Simulation summary

Task: estimate the HSE06+SOC result for the GeSn (Sn content 12.5%)/SiGe (Ge content 62.5%) interface, (001) orientation, at the in-plane lattice constant of Ge.
Answer: barrier height for holes going from Ge₀.₈₇₅Sn₀.₁₂₅ to Si₀.₃₇₅Ge₀.₆₂₅ 0.473 eV and calculated band gap of Si₀.₃₇₅Ge₀.₆₂₅ 0.719 eV

Q: What does HSE06 give for BaCaCdAs₂ [Cmc2₁]?
A: The calculated band gap E_g is 1.32 eV.